Computed values

CuAuSn3 [No. 2] by r2SCAN => ρλ along the worst axis 13.4 ×10⁻¹⁶ Ω m²